Computed values

HSE06 with spin–orbit coupling gives the ZnSe/Zn0.9375Mg0.0625S0.3125Se0.6875 heterojunction on GaAs(001) a CBO (Zn0.9375Mg0.0625S0.3125Se0.6875 relative to ZnSe) of 0.0369 eV, a VBO (ZnSe relative to Zn0.9375Mg0.0625S0.3125Se0.6875) of 0.166 eV, a calculated band gap of ZnSe of 2.32 eV and a calculated band gap of Zn0.9375Mg0.0625S0.3125Se0.6875 of 2.52 eV. HSE06 with spin–orbit coupling predicts that the Ge/In0.25Al0.3125Ga0.4375As heterojunction on GaAs(110) (remark: this method failed a lab check: barrier for electrons) has a CBO (In0.25Al0.3125Ga0.4375As relative to Ge) of 0.116 eV. HSE06 with spin–orbit coupling gives the Cd0.5Zn0.5Se/Cd0.3125Mg0.6875S0.0625Se0.9375 heterojunction on InP(001) a CBO (Cd0.3125Mg0.6875S0.0625Se0.9375 relative to Cd0.5Zn0.5Se) of 0.472 eV, a VBO (Cd0.5Zn0.5Se relative to Cd0.3125Mg0.6875S0.0625Se0.9375) of 0.493 eV, a calculated band gap of Cd0.5Zn0.5Se of 1.75 eV and a calculated band gap of Cd0.3125Mg0.6875S0.0625Se0.9375 of 2.72 eV. HSE06 with spin–orbit coupling predicts that the GaP0.75As0.25/Al0.125Ga0.875As0.5P0.5 heterojunction on GaP0.75As0.25(110) has a CBO (Al0.125Ga0.875As0.5P0.5 relative to GaP0.75As0.25) of -0.082 eV, a VBO (GaP0.75As0.25 relative to Al0.125Ga0.875As0.5P0.5) of -0.119 eV, a calculated band gap of GaP0.75As0.25 of 2.094 eV and a calculated band gap of Al0.125Ga0.875As0.5P0.5 of 1.892 eV. HSE06 with spin–orbit coupling predicts that the AlP/Al0.1875In0.8125P heterojunction on GaAs(001) has a CBO (Al0.1875In0.8125P relative to AlP) of 0.394 eV, a VBO (AlP relative to Al0.1875In0.8125P) of -0.407 eV, a calculated band gap of AlP of 1.886 eV and a calculated band gap of Al0.1875In0.8125P of 1.874 eV. HSE06 with spin–orbit coupling gives the Si/Ge0.84375Si0.15625 heterojunction on Si0.75Ge0.25(110) a CBO (Ge0.84375Si0.15625 relative to Si) of 0.315 eV, a VBO (Si relative to Ge0.84375Si0.15625) of -0.786 eV, a calculated band gap of Si of 1.052 eV and a calculated band gap of Ge0.84375Si0.15625 of 0.581 eV. HSE06 with spin–orbit coupling predicts that GaAs0.25Sb0.75/AlAs on In0.75Al0.25P(110) has a CBO (AlAs relative to GaAs0.25Sb0.75) of 0.0697 eV, a VBO (GaAs0.25Sb0.75 relative to AlAs) of 1.37 eV, a calculated band gap of GaAs0.25Sb0.75 of 0.465 eV and a calculated band gap of AlAs of 1.90 eV. HSE06 with spin–orbit coupling predicts that the Ge/ZnTe0.3125Se0.6875 heterojunction on GaAs(110) (remark: this method failed a lab check: barrier for electrons) has a CBO (ZnTe0.3125Se0.6875 relative to Ge) of 0.241 eV. HSE06 with spin–orbit coupling predicts that the Ga0.75In0.25P/GaP0.625As0.375 heterojunction on GaAs(001) has a CBO (GaP0.625As0.375 relative to Ga0.75In0.25P) of -0.036 eV, a VBO (Ga0.75In0.25P relative to GaP0.625As0.375) of -0.201 eV, a calculated band gap of Ga0.75In0.25P of 1.919 eV and a calculated band gap of GaP0.625As0.375 of 1.682 eV. HSE06 with spin–orbit coupling gives the ZnSe0.9375S0.0625/AlAs heterojunction on GaAs(110) (remark: this method failed a lab check: barrier for electrons) a CBO (AlAs relative to ZnSe0.9375S0.0625) of 0.182 eV. HSE06 with spin–orbit coupling gives the Al0.0625Ga0.9375As0.5Sb0.5/In0.4375Al0.1875Ga0.375As0.75Sb0.25 heterojunction on InP(001) a CBO (In0.4375Al0.1875Ga0.375As0.75Sb0.25 relative to Al0.0625Ga0.9375As0.5Sb0.5) of -0.296 eV, a VBO (Al0.0625Ga0.9375As0.5Sb0.5 relative to In0.4375Al0.1875Ga0.375As0.75Sb0.25) of 0.135 eV, a calculated band gap of Al0.0625Ga0.9375As0.5Sb0.5 of 0.824 eV and a calculated band gap of In0.4375Al0.1875Ga0.375As0.75Sb0.25 of 0.663 eV. HSE06 with spin–orbit coupling predicts that the In0.9375Ga0.0625As0.75Sb0.25/InAs heterojunction on InAs(001) has a CBO (InAs relative to In0.9375Ga0.0625As0.75Sb0.25) of -0.068 eV, a VBO (In0.9375Ga0.0625As0.75Sb0.25 relative to InAs) of 0.291 eV, a calculated band gap of In0.9375Ga0.0625As0.75Sb0.25 of 0.077 eV and a calculated band gap of InAs of 0.300 eV. HSE06 with spin–orbit coupling predicts that the In0.6875Al0.3125As0.25P0.75/In0.5625Al0.4375P0.625Sb0.375 heterojunction on InP(001) has a CBO (In0.5625Al0.4375P0.625Sb0.375 relative to In0.6875Al0.3125As0.25P0.75) of 0.243 eV, a VBO (In0.6875Al0.3125As0.25P0.75 relative to In0.5625Al0.4375P0.625Sb0.375) of -0.502 eV, a calculated band gap of In0.6875Al0.3125As0.25P0.75 of 1.644 eV and a calculated band gap of In0.5625Al0.4375P0.625Sb0.375 of 1.384 eV. HSE06 with spin–orbit coupling gives the GaAs/In0.125Al0.8125Ga0.0625P heterojunction on GaAs(001) a CBO (In0.125Al0.8125Ga0.0625P relative to GaAs) of -0.173 eV, a VBO (GaAs relative to In0.125Al0.8125Ga0.0625P) of 0.815 eV, a calculated band gap of GaAs of 1.304 eV and a calculated band gap of In0.125Al0.8125Ga0.0625P of 1.947 eV. HSE06 with spin–orbit coupling gives the Ga0.75In0.25As/InP0.625As0.375 heterojunction on GaAs0.5625Sb0.4375(001) a CBO (InP0.625As0.375 relative to Ga0.75In0.25As) of 0.043 eV, a VBO (Ga0.75In0.25As relative to InP0.625As0.375) of 0.230 eV, a calculated band gap of Ga0.75In0.25As of 0.689 eV and a calculated band gap of InP0.625As0.375 of 0.962 eV. HSE06 with spin–orbit coupling predicts that the In0.25Ga0.75As0.8125P0.1875/Ga0.8125In0.1875As heterojunction on GaAs(110) has a CBO (Ga0.8125In0.1875As relative to In0.25Ga0.75As0.8125P0.1875) of -0.050 eV, a VBO (In0.25Ga0.75As0.8125P0.1875 relative to Ga0.8125In0.1875As) of -0.080 eV, a calculated band gap of In0.25Ga0.75As0.8125P0.1875 of 1.187 eV and a calculated band gap of Ga0.8125In0.1875As of 1.057 eV. a dielectric-dependent hybrid with spin–orbit coupling gives β-AlGaO3/β-Al0.5Ga1.5O3 on β-Al0.5Ga1.5O3(−201) a CBO (β-Al0.5Ga1.5O3 relative to β-AlGaO3) of -0.506 eV, a calculated band gap of β-AlGaO3 of 6.225 eV and a calculated band gap of β-Al0.5Ga1.5O3 of 5.554 eV. HSE06 with spin–orbit coupling gives the Ge/Sn0.03125Ge0.96875 heterojunction on Si0.3125Ge0.6875(001) a CBO (Sn0.03125Ge0.96875 relative to Ge) of -0.0447 eV, a VBO (Ge relative to Sn0.03125Ge0.96875) of -0.0704 eV, a calculated band gap of Ge of 0.699 eV and a calculated band gap of Sn0.03125Ge0.96875 of 0.584 eV. a dielectric-dependent hybrid with spin–orbit coupling predicts that the YGaO3/Ag0.5Na0.5SbO3 heterojunction on Ag0.5Na0.5SbO3(001) (remark: this method failed a lab check: barrier for electrons) has a CBO (Ag0.5Na0.5SbO3 relative to YGaO3) of -3.697 eV. HSE06 with spin–orbit coupling gives the CdTe0.4375S0.5625/Zn0.25Cd0.75Se0.75Te0.25 heterojunction on ZnTe(001) a CBO (Zn0.25Cd0.75Se0.75Te0.25 relative to CdTe0.4375S0.5625) of -0.0353 eV, a VBO (CdTe0.4375S0.5625 relative to Zn0.25Cd0.75Se0.75Te0.25) of 0.0358 eV, a calculated band gap of CdTe0.4375S0.5625 of 1.29 eV and a calculated band gap of Zn0.25Cd0.75Se0.75Te0.25 of 1.29 eV. HSE06 with spin–orbit coupling predicts that the GaSb0.75As0.25/Al0.6875Ga0.3125As0.625Sb0.375 heterojunction on InP(001) has a CBO (Al0.6875Ga0.3125As0.625Sb0.375 relative to GaSb0.75As0.25) of 0.272 eV, a VBO (GaSb0.75As0.25 relative to Al0.6875Ga0.3125As0.625Sb0.375) of 0.616 eV, a calculated band gap of GaSb0.75As0.25 of 0.634 eV and a calculated band gap of Al0.6875Ga0.3125As0.625Sb0.375 of 1.522 eV. HSE06 with spin–orbit coupling gives the In0.75Ga0.25As0.1875P0.8125/In0.5Al0.5As0.6875P0.3125 heterojunction on In0.625Al0.375As(001) a CBO (In0.5Al0.5As0.6875P0.3125 relative to In0.75Ga0.25As0.1875P0.8125) of 0.373 eV, a VBO (In0.75Ga0.25As0.1875P0.8125 relative to In0.5Al0.5As0.6875P0.3125) of 0.0699 eV, a calculated band gap of In0.75Ga0.25As0.1875P0.8125 of 1.10 eV and a calculated band gap of In0.5Al0.5As0.6875P0.3125 of 1.55 eV. HSE06 with spin–orbit coupling predicts that the GaP0.125As0.875/Ga0.75In0.25P heterojunction on GaAs(001) has a CBO (Ga0.75In0.25P relative to GaP0.125As0.875) of 0.184 eV, a VBO (GaP0.125As0.875 relative to Ga0.75In0.25P) of 0.334 eV, a calculated band gap of GaP0.125As0.875 of 1.401 eV and a calculated band gap of Ga0.75In0.25P of 1.919 eV. HSE06 with spin–orbit coupling predicts that the In0.625Al0.375As0.6875P0.3125/In0.375Ga0.625As0.9375P0.0625 heterojunction on InP(001) has a CBO (In0.375Ga0.625As0.9375P0.0625 relative to In0.625Al0.375As0.6875P0.3125) of -0.423 eV, a VBO (In0.625Al0.375As0.6875P0.3125 relative to In0.375Ga0.625As0.9375P0.0625) of -0.338 eV, a calculated band gap of In0.625Al0.375As0.6875P0.3125 of 1.405 eV and a calculated band gap of In0.375Ga0.625As0.9375P0.0625 of 0.644 eV. HSE06 with spin–orbit coupling predicts that the Ga0.75Al0.25Sb/Ga0.4375Al0.5625Sb heterojunction on AlSb(110) has a CBO (Ga0.4375Al0.5625Sb relative to Ga0.75Al0.25Sb) of 0.279 eV, a VBO (Ga0.75Al0.25Sb relative to Ga0.4375Al0.5625Sb) of 0.152 eV, a calculated band gap of Ga0.75Al0.25Sb of 0.758 eV and a calculated band gap of Ga0.4375Al0.5625Sb of 1.19 eV. HSE06 with spin–orbit coupling gives the In0.125Ga0.875As0.4375Sb0.5625/Al0.75In0.25As heterojunction on Al0.75In0.25As(001) a CBO (Al0.75In0.25As relative to In0.125Ga0.875As0.4375Sb0.5625) of 0.265 eV, a VBO (In0.125Ga0.875As0.4375Sb0.5625 relative to Al0.75In0.25As) of 1.04 eV, a calculated band gap of In0.125Ga0.875As0.4375Sb0.5625 of 0.628 eV and a calculated band gap of Al0.75In0.25As of 1.93 eV. HSE06 with spin–orbit coupling predicts that the Ga0.625In0.375P/Al0.5In0.5P heterojunction on GaP0.75Sb0.25(001) has a CBO (Al0.5In0.5P relative to Ga0.625In0.375P) of -0.080 eV, a VBO (Ga0.625In0.375P relative to Al0.5In0.5P) of 0.240 eV, a calculated band gap of Ga0.625In0.375P of 2.057 eV and a calculated band gap of Al0.5In0.5P of 2.217 eV. HSE06 with spin–orbit coupling predicts that the GaAs/Al0.125Ga0.875As0.5625P0.4375 heterojunction on GaAs(001) has a CBO (Al0.125Ga0.875As0.5625P0.4375 relative to GaAs) of 0.276 eV, a VBO (GaAs relative to Al0.125Ga0.875As0.5625P0.4375) of 0.199 eV, a calculated band gap of GaAs of 1.30 eV and a calculated band gap of Al0.125Ga0.875As0.5625P0.4375 of 1.78 eV. a dielectric-dependent hybrid with spin–orbit coupling predicts that the β-AlGa0.75In0.25O3/β-AlGaO3 heterojunction on β-Ga2O3(−201) has a CBO (β-AlGaO3 relative to β-AlGa0.75In0.25O3) of 0.159 eV, a calculated band gap of β-AlGa0.75In0.25O3 of 5.75 eV and a calculated band gap of β-AlGaO3 of 6.05 eV. HSE06 with spin–orbit coupling gives the In0.75Al0.25As0.125Sb0.875/InSb heterojunction on InSb(001) a CBO (InSb relative to In0.75Al0.25As0.125Sb0.875) of -0.085 eV, a VBO (In0.75Al0.25As0.125Sb0.875 relative to InSb) of -0.050 eV, a calculated band gap of In0.75Al0.25As0.125Sb0.875 of 0.212 eV and a calculated band gap of InSb of 0.077 eV. HSE06 with spin–orbit coupling gives the GaSb/Ga0.625Al0.375Sb heterojunction on InP0.6875Sb0.3125(001) a CBO (Ga0.625Al0.375Sb relative to GaSb) of 0.291 eV, a VBO (GaSb relative to Ga0.625Al0.375Sb) of 0.163 eV, a calculated band gap of GaSb of 0.610 eV and a calculated band gap of Ga0.625Al0.375Sb of 1.06 eV. HSE06 with spin–orbit coupling predicts that the Ga0.4375In0.5625P/Al0.75Ga0.25As0.5P0.5 heterojunction on GaAs(110) has a CBO (Al0.75Ga0.25As0.5P0.5 relative to Ga0.4375In0.5625P) of -0.004 eV, a VBO (Ga0.4375In0.5625P relative to Al0.75Ga0.25As0.5P0.5) of 0.143 eV, a calculated band gap of Ga0.4375In0.5625P of 1.851 eV and a calculated band gap of Al0.75Ga0.25As0.5P0.5 of 1.989 eV.